First-principles data

Compound	Space group	Case	Method	Result
delafossite cuprous aluminate	R-3m, #166	-	r2SCAN+rVV10	formation energy per atom -2.33 eV atom⁻¹
RbOH·H$_2$O	Cmc2$_1$, #36	-	r2SCAN+D3	calculated density 2.98 g/cm³; formation energy ΔE$_{cp}$ relative to the most competing phases -48 meV atom⁻¹
V$_2$SiO$_4$	P-3m1, #164	-	r²SCAN	maximum magnetic moment on an individual atom 2.31 μB; saturation magnetic polarisation J$_s$ 0.00 T; energy change from FM to the most stable non-FM ordering -165 meV per magnetic atom
B1 barium selenide	-	-	LDA	isotropic shear modulus μ (Hill approximation) 24.32 GPa; aggregate Young's modulus Y (VRH) 61.73 GPa; elastic modulus C$_{11}$ 105.2 GPa; elastic modulus C$_{12}$ 14.17 GPa; elastic modulus C$_{44}$ 15.54 GPa; Poisson's ratio ν$_H$ in the Hill approximation 0.269
GaSc$_2$C$_2$	I4/mmm, #139	-	PET-OMAD-S (machine-learned potential)	isotropic shear modulus μ (Hill approximation) 96.62 GPa; aggregate Young's modulus Y (VRH) 232.8 GPa; elastic modulus C$_{11}$ 253.9 GPa; elastic modulus C$_{12}$ 72.53 GPa; elastic modulus C$_{13}$ 47.81 GPa; elastic modulus C$_{33}$ 343.9 GPa
monoclinic ZrO2	P21/c	at 3 GPa	PBEsol	conduction-band effective mass 1.33 mₑ
rubidium hexafluoronickelate(IV)	Fm-3m, #225	-	r2SCAN+rVV10	magnetic moment 0.00 Bohr magnetons per atom
HgBr2	P-3m1	-	r2SCAN+rVV10	conduction-band effective mass 0.27 mₑ